Formula & Symmetry & System & Method & Remark & Result \\
\hline
C$_4$H$_{10}$Cl$_4$S$_2$Te & P2$_1$ & - & r2SCAN+rVV10 shifted to the HSE06 gap & - & refractive index at 589 nm (at 55° from a) 2.13; refractive index at 589 nm (along b) 2.17; refractive index at 589 nm (at 29° from c) 2.31 \\
amorphous 75HfO$_2$–25MgO (mol%) & - & - & r²SCAN & a learned potential made the glass & static dielectric constant 17.771 \\
Pb/InAlP$_2$(001) & - & - & r²SCAN & - & interface energy 0.599 J/m² \\
Ca$_4$Y$_3$ScSe$_8$ & R-3m & - & r²SCAN & - & electrons per atom (filled shells, Y 4d) 2.1; electrons per atom (filled shells, Sc 3d) 1.9; band centre from the Fermi level (filled shells, Sc 3d) -2.85 eV; electrons per atom (filled shells, Se 4p) 5.0; band centre from the Fermi level (filled shells, Se 4p) -4.83 eV \\
YPt7Bi2P2 & I4/mmm & - & r²SCAN & - & field gradient Vzz (Y) -1.46 ×10²¹ V/m²; field gradient's asymmetry (Y) 0.00; field gradient Vzz (Bi) -27.8 ×10²¹ V/m²; field gradient's asymmetry (Bi) 0.00; quadrupole coupling size (Bi) 284 MHz; highest NQR line (Bi) 47.3 MHz \\
Y$_7$ScO$_{12}$ & C2/c & - & r²SCAN & - & strongest infrared line 345 cm-1; strongest infrared line's intensity 2533 km/mol; total infrared intensity 17403 km/mol; highest polar longitudinal frequency 630 cm-1 \\
Al5P2Sb3 & I-4m2 & (100) surface, 8.3 Å film & mBEEF & - & surface electron affinity 4.23 eV \\
YNbNi2Sn2 & R3m & (01-12) surface, no spin & r²SCAN & - & surface energy 1.71 J/m2 \\
Nb$_{15}$Rh & Pm-3m & - & r²SCAN & - & unscreened plasma energy of free electrons 6.84 eV; lowest plasmon 10.62 eV; plasmonic quality −ε1/ε2 at 633 nm 0.31; sunlight absorbed by an opaque piece 30 %; daylight through a 10 nm film 18 %; mean interband ε2 from 800 to 2500 nm 37 \\
Ba$_3$In$_2$O$_6$ & I4/mmm & -1% biaxial strain in the (110) plane & r²SCAN & - & strain normal to the (110) plane 0.621 % \\
Fe$_8$Co(310) & I4/mmm & - & r²SCAN & - & surface energy 2.61 J/m2 \\
Mg$_4$Zr$_5$ & I4/mmm & - & r²SCAN & metallic, and in good metals electrons carry most of the heat & bulk over shear modulus 1.86; longitudinal sound speed 4.99 km/s; transverse sound speed 2.79 km/s; mean sound speed 3.11 km/s; Debye temperature 327 K; minimum lattice thermal conductivity 0.74 W/(m K) \\
Sr$_2$AgAl$_4$Ge$_3$ & P-4m2 & - & r²SCAN & - & mean Bader basin volume (Sr) 19.5 Å³; mean Bader basin volume (Ag) 28.1 Å³; mean Bader basin volume (Al) 12.7 Å³; mean Bader basin volume (Ge) 32.8 Å³ \\
C$_4$H$_9$NO$_3$ & P2$_1$2$_1$2$_1$ & - & r2SCAN+rVV10 & - & mean Bader charge (C) 0.64 e; mean Bader charge (H) 0.27 e; mean Bader charge (O) -1.26 e; mean Bader charge (N) -1.19 e \\
ScPd8Sb2 & C2/m & - & r²SCAN & - & absorption of a small sphere in water (400 to 700 nm) 15 μm²/μm³; absorption of a small sphere in water (700 to 1350 nm) 5.3 μm²/μm³ \\
LaNiSn$_3$ & I4mm & - & r²SCAN & - & electrons per atom (filled shells, La 5d) 2.2; band centre from the Fermi level (filled shells, La 5d) -2.89 eV; electrons per atom (filled shells, La 4f) 0.2; band centre from the Fermi level (filled shells, La 4f) -1.42 eV; electrons per atom (filled shells, Ni 3d) 8.9; band centre from the Fermi level (filled shells, Ni 3d) -2.35 eV \\